Q: What does r2SCAN+rVV10 give for Sc4GeTe3 (Pm-3m)?
A: The magnetic moment per formula unit is 0.00 μB.

Q: What does vdW-DF-C09 give for Fe2Pt2Al (C2/m) (remark: another spin order may be lower)?
A: The magnetic moment per formula unit is 5.52 μB.

Task: estimate the r2SCAN result for SnSb2Te4 (R-3m).
Answer: magnetic moment per formula unit 0.00 μB

Task: estimate the r2SCAN result for lanthanum ditelluride (P2_1/c).
Answer: magnetic moment per formula unit 0.00 μB

Q: What does r2SCAN give for ZrAsN (Cmcm)?
A: The magnetic moment per formula unit is 0.00 μB.

Task: estimate the HSE06 result for TiAu3Zn2 (P4/mmm) (remark: other calculations of this phase find no net moment).
Answer: magnetic moment per formula unit 1.32 μB

Q: What does r2SCAN give for Na2Ni3S4 (Fmmm)?
A: The magnetic moment per formula unit is 0.00 μB.

Q: What does r2SCAN give for LaCuGa (Pnma)?
A: The magnetic moment per formula unit is 0.00 μB.

Task: estimate the optB86b-vdW result for ZrTaNbMoS8 (Pmm2) (remark: doubtful: a missing or small moment may come from starting with too little spin, or none).
Answer: magnetic moment per formula unit 0.00 μB

Task: estimate the r2SCAN result for YNi4Ge2 (P4_2/mnm).
Answer: magnetic moment per formula unit 0.00 μB

Task: estimate the r2SCAN+rVV10 result for KNa2Ba4AgTe4F4 (P-42m).
Answer: magnetic moment per formula unit 0.00 μB

Task: estimate the PBE+U result for Li2MoF6 (P42/mnm).
Answer: magnetic moment per formula unit 2.00 μB